DFT results

At the MACE-MPA-0 (machine-learned potential) level, RhPt2Cu2Ni3 [No. 12] shows a cell volume of 206.2 Å³ and a number of formula units Z of 2. At the r2SCAN+SOC level, Nb2W3Ta4 [No. 164] shows a unit cell volume (9 atoms) of 154.4 Å³. At the PBEsol+D3(BJ) level, Ca3Mg [Pm-3m] shows a cell volume of 133.2 Å³ and a number of atoms in the cell of 4. According to PET-OMat-S (machine-learned potential), CoNi7 [No. 225] has a cell volume V (Z = 4) of 344.7 Å³. At the GGA-PBEsol level, ordered In0.8Al0.2P0.4Sb0.6 [No. 160] shows a cell volume (hexagonal axes, 30 atoms) of 890.6 Å³. According to r2SCAN+rVV10, InGaSe2 [No. 186] has a volume of the unit cell of 215.8 Å³ and a number of formula units Z of 2. At the r²SCAN level, Pd5AuP [No. 123] shows a volume of the unit cell of 107.2 Å³ and a number of atoms in the cell of 7. At the r²SCAN level, PrMn2Si2 [No. 139] shows a unit cell volume (Z = 2) of 180.5 Å³ and a volume per atom of 18.05 Å³. According to optB88-vdW, In2Al3N4Sb [No. 44] has a unit-cell volume of 315.3 Å³, a number of formula units Z of 2 and a volume per atom of 15.77 Å³. At the GGA-PBEsol level, ordered CdMo0.5W0.5O4 [No. 82] shows a volume of the conventional unit cell of 296.4 Å³ and a number of atoms in the cell of 24. At the HSE level, BiTeOF7 [Cc] shows a unit cell volume of 704.8 Å³ and a number of formula units Z of 4. According to r2SCAN+rVV10, In2SiSe3 [P-1] has a unit cell volume (12 atoms) of 331.1 Å³. At the r²SCAN level, YLu3Zn2In2 [No. 115] shows a conventional cell volume (Z = 1) of 186.0 Å³ and a volume per atom of 23.26 Å³. According to GGA-PBEsol, Pt2NiAl3 [R3m] has a cell volume V (hexagonal axes, 18 atoms) of 294.2 Å³. At the PET-OMAD-S (machine-learned potential) level, BeCdGe2P4 [No. 82] shows a unit cell volume (16 atoms) of 313.4 Å³. At the GGA-PBE level, ordered K0.5Na0.5CrF3 [No. 4] shows a unit cell volume (20 atoms) of 297.0 Å³. According to MACE-MPA-0 (machine-learned potential), Na3P [Fm-3m] has a cell volume V of 344.6 Å³ and a number of formula units Z of 4. According to r²SCAN, Sb2SiO5 [No. 15] has a unit cell volume (32 atoms) of 448.0 Å³. At the r²SCAN level, CaHfPb2O6 [P4mm] shows a unit cell volume (10 atoms) of 146.3 Å³. At the r²SCAN level, Mg4ZnTe5 [R3m] shows a unit-cell volume (hexagonal axes) of 979.6 Å³ and a number of formula units Z of 3. According to MACE-MPA-0 (machine-learned potential), Hf3Au5 [No. 123] has a unit cell volume of 150.8 Å³ and a number of atoms in the cell of 8. At the r²SCAN level, MnCu4Au3 [Pmma] shows a cell volume V of 228.2 Å³ and a number of atoms in the cell of 16. According to GGA-PBEsol, ordered Zr2.5Ti0.5O [No. 17] has a unit cell volume (16 atoms) of 267.5 Å³. According to rigid-ion Morse (force field), Ba3MgO4 [No. 47] has a unit cell volume (8 atoms) of 145.2 Å³.